First-principles data

Q: What does DFT-LDA give for tetragonal zircon BiVO4 in I41/amd (remark: doubtful: it includes the strain energy of another functional's geometry)?
A: The ΔHf is -2.24 eV/atom.

Q: What does GGA-PBEsol give for tetragonal BaNiSn3 in I4mm?
A: The ab-plane electron-phonon resistivity at 300 K is 17.65 uOhm cm, the phonon-limited resistivity along the c axis at 300 K is 25.13 uOhm cm, the λep is 0.308 and the electron mean free path at 300 K is 10.49 nm.

Task: estimate the r²SCAN result for Ba3Au3Sn8 in C2/m.
Answer: 5p-projected electron count per Sn site in the occupied bands 2.9 and DOS-weighted average of E − EF over occupied Sn 5p states -2.72 eV

Task: estimate the vdW-DF3-opt2 result for orthorhombic V3Mo in Cmcm.
Answer: DOS within ~0.2 eV of EF 1.353 states/eV per atom